Mg$_{4}$ZnS$_{5}$ (space group R3m), +1.5% uniaxial strain along [11-20], other dimensions held by AK13 -> electron effective mass 0.46 m_e
Ag$_{3}$AuSe$_{2}$ (space group R-3m) by PBEsol -> electron effective mass 0.45 m_e